Simulation summary

According to r²SCAN+rVV10, FrPbSb (C2/m) has a hull distance of 0.0 meV/atom, a N(EF) of 0.12 per eV per atom, a bare electronic specific heat coefficient γ of 0.84 mJ/(mol K²), a density ρ of 7.12 g cm⁻³ and a SOC-corrected formation energy of -0.422 eV per atom.

According to r2SCAN meta-GGA, bandylite (BClCuH4O4) has an entropy of lattice vibrations at 50 K of 11 J/(mol K), an entropy of lattice vibrations at 100 K of 40 J/(mol K), an entropy of lattice vibrations at 200 K of 98 J/(mol K), an entropy of lattice vibrations at 298 K of 148 J/(mol K), an entropy of lattice vibrations at 600 K of 271 J/(mol K) and an entropy of lattice vibrations at 1000 K of 381 J/(mol K).

At the r2SCAN meta-GGA level, ScNi4 (C2/m) shows a hull distance of 0.0 meV/atom, a cohesive energy Ec of 4.86 eV per atom, a N(EF) of 0.80 per eV per atom, a bare electronic specific heat coefficient γ of 9.40 mJ/(mol K²) and a density ρ of 7.45 g cm⁻³.

At the r2SCAN meta-GGA level, BaP2Pd8 (C2/m) shows a hull distance of 0.0 meV/atom, a cohesive energy Ec of 4.37 eV per atom, a N(EF) of 0.35 per eV per atom, a bare electronic specific heat coefficient γ of 9.0 mJ/(mol K²) and a density ρ of 9.48 g cm⁻³.

According to r2SCAN meta-GGA, Ca3Zn3Al2 (Pnma) has a hull distance of 46 meV/atom, a cohesive energy Ec of 2.52 eV per atom, a N(EF) of 0.57 per eV per atom, a bare electronic specific heat coefficient γ of 10.64 mJ/(mol K²) and a density ρ of 3.30 g cm⁻³.

According to r2SCAN meta-GGA, BaCaGaGe (Amm2) has a hull distance of 63 meV/atom, a cohesive energy Ec of 3.33 eV per atom, a N(EF) of 0.34 per eV per atom, a bare electronic specific heat coefficient γ of 3.20 mJ/(mol K²) and a density ρ of 4.31 g cm⁻³.

At the r2SCAN meta-GGA level, VAgGa (P21/m) shows a hull distance of 71 meV/atom, a cohesive energy Ec of 3.59 eV per atom, a N(EF) of 0.31 per eV per atom, a bare electronic specific heat coefficient γ of 2.19 mJ/(mol K²) and a density ρ of 8.18 g cm⁻³.

At the r2SCAN meta-GGA level, Fe5Ga2Mn5 (C2/m) shows a hull distance of 103 meV/atom, a cohesive energy Ec of 3.77 eV per atom, a N(EF) of 0.52 per eV per atom, a bare electronic specific heat coefficient γ of 14.8 mJ/(mol K²) and a density ρ of 7.36 g cm⁻³.